1. Zr3NiIr2Zn2Ga (Amm2): r2SCAN V/N 16.5 A^3/atom